Simulation summary

aluminum vanadate (AlVO4) in #65 / rSCAN / cell volume (Z = 2) 110.5 Å³
PtSeTe in P3m1 / vdW-DF2 (remark: doubtful: it relaxed to a cell whose proportions differ from the given one's by over 8%) / cell volume 80.98 Å³ / number of atoms in the cell 3
B2O6ZnZr in #148 / r²SCAN / cell volume (hexagonal axes) 297.6 Å³ / number of atoms in the cell 30
Cu2Pt in #139 / GGA-PBEsol / cell volume (Z = 2) 75.20 Å³
AlTi2V in #123 / r²SCAN / cell volume (4 atoms) 63.68 Å³
TaNbTe8 in P422 / GGA-PBEsol / cell volume (10 atoms) 284.0 Å³ / volume per atom 28.40 Å³
Zr2Rh3Pd3 in Pmmm / r²SCAN / cell volume 124.8 Å³ / number of atoms in the cell 8
cubic O6Pb2ScTa / GGA-PBEsol / cell volume (40 atoms) 530.1 Å³
Br2ClCsPb in #62 / r2SCAN+rVV10 / cell volume 754.0 Å³ / number of formula units Z 4 / volume per atom 37.70 Å³
gallium nitride (GaN) in #194 / LDA / cell volume 59.98 Å³ / number of formula units Z 2 / volume per atom 14.99 Å³
AlGa2N3 in #20 / MACE-MPA-0+D3(BJ) (machine-learned potential) / cell volume 265.7 Å³ / number of atoms in the cell 24
AsBi4ITe4 in #12 / SevenNet-0 (machine-learned potential) / cell volume 715.8 Å³ / number of atoms in the cell 20
Al3CoHf2 in #166 / r²SCAN / cell volume (hexagonal axes, Z = 3) 291.2 Å³
double perovskite IrNiO6Sr2 in #14 / GGA-PBE / cell volume (20 atoms) 248.0 Å³ / volume per atom 12.40 Å³
Cl6Cu2Sn in #148 / r2SCAN+rVV10 / cell volume (hexagonal axes, 27 atoms) 605.1 Å³
MgO4Zn3 in #215 / GGA-PBEsol / cell volume 94.35 Å³ / number of formula units Z 1
LaSc2Y in #38 / r²SCAN / cell volume (8 atoms) 244.2 Å³ / volume per atom 30.53 Å³
FI2KSn in #11 / r2SCAN+rVV10 / cell volume 314.0 Å³ / number of formula units Z 2
BrN3Na2 in #127 / optB88-vdW / cell volume 204.4 Å³ / number of atoms in the cell 12
CoNi2Ru2 in #12 / HSE06 (remark: doubtful: the cell isn't fully relaxed) / cell volume 128.2 Å³ / number of formula units Z 2 / volume per atom 12.82 Å³
selenium diiodide (SeI2) in #136 / optB86b-vdW / cell volume (Z = 2) 243.0 Å³
zinc sulfide (ZnS) in #156 / GGA-PBEsol / cell volume (16 atoms) 307.5 Å³
FNb2NdO6 in #74 / r2SCAN+rVV10 / cell volume 568.0 Å³ / number of formula units Z 4
AsGaIn2P2 in #8 / PET-OMat-S (machine-learned potential) / cell volume 613.4 Å³ / number of formula units Z 4 / volume per atom 25.56 Å³